| Crystal | Space group | Theory | Result |
|---|---|---|---|
| TiRe5N3 | P63mc, hexagonal | r²SCAN | cell volume V 204.3 Å³; number of formula units Z 2; volume per atom 11.35 Å³ |
| Hf4PdHg | P4/mmm, tetragonal | BLYP | cell volume 129.8 Å³; number of atoms in the cell 6 |
| ordered ZnS0.5Te0.5 | R3m, rhombohedral | Stillinger-Weber (force field) | unit cell volume (hexagonal axes, 12 atoms) 291.3 Å³ |
| gudmundite (FeSbS) | - | rev-vdW-DF2 | unit cell volume 198.1 Å³; number of formula units Z 4 |